DFT results

r2SCAN+rVV10 gives a dilute Si solute in 1T-vanadium(IV) sulfide (remark: it replaces V) a dissolution energy at saturation of 0.34 eV and a misfit volume ΔV of 4.6 Å³ per solute atom.
r2SCAN+rVV10 shifted to the HSE06 gap predicts that Tl₂AgAlCl₆ in P3̄m1 has a long-wavelength refractive index of 1.91, an electronic contribution to the dielectric constant of 3.64, a n at 589 nm of 1.95, a static electronic birefringence of 0.013, a birefringence at a wavelength of 589 nm of 0.015 and an Abbe number (ν_d) of 30.
r2SCAN+rVV10 with HSE06 band edges predicts that an AlInP₂ (112) [zincblende (110)]/La₂Si₂O₇ (011) heterostructure has a valence band step from La₂Si₂O₇ to AlInP₂ of 2.21 eV and a conduction band step from La₂Si₂O₇ to AlInP₂ of -2.55 eV.
DFT-PBEsol gives CsYS2O8 in P-3m1 a frequency of the lowest Γ-point optical mode (negative values denote imaginary frequencies) of -46.62 cm⁻¹, a one-third of the trace of the high-frequency dielectric tensor of 2.453, an isotropically averaged refractive index n(λ → ∞) of 1.566 and a birefringence Δn (n_e − n_o) of -0.024.
DFT (r2SCAN) gives In3O2 in Cmme a D_calc of 5.57 g/cm^3, a cohesive energy E_c of 3.67 eV/atom and a DOS at the Fermi level of 0.199 per eV per atom.
DFT (r2SCAN) gives K₃Ba₂RuO₆ in C2/m a maximum integrated spin magnetization within an atomic sphere of 1.65 Bohr magnetons.
r2SCAN shifted to the HSE06 gap predicts that Y₄N₂Se₂S in C2/m has a long-wavelength refractive index of 2.43, an electronic contribution to the dielectric constant of 5.92, a n at 589 nm of 2.58, a static electronic birefringence of 0.058, a birefringence at a wavelength of 589 nm of 0.086 and a direct-transition absorption onset at α = 1 × 10⁴ cm⁻¹ of 3.06 eV.
r2SCAN-L gives HfTi₂PtAu₂Al₃ in Amm2 a N(E) within ~0.4 eV of E_F of 0.525 states/eV per atom.
the Bethe-Salpeter equation (on r2SCAN's bands) gives Hf₂(PO₄)₂(SeO₄) in Pc a BSE binding energy of the lowest singlet exciton of 1.252 eV, a ΔE_ST of 444.1 meV and an energy of the first non-dark singlet exciton relative to the lowest singlet of 461 meV.
DFT (r2SCAN) predicts that LaCeGe₄ in I4̄m2 has a calculated energy gap of 0.00 eV.
r2SCAN+U predicts that Ba₂CuWO₆ in I4/mmm has a maximum integrated spin magnetization within an atomic sphere of 0.73 Bohr magnetons.
DFT (r2SCAN) gives BaPoO₃ in Pnma an atomic volume of 17.0 Å³ per atom.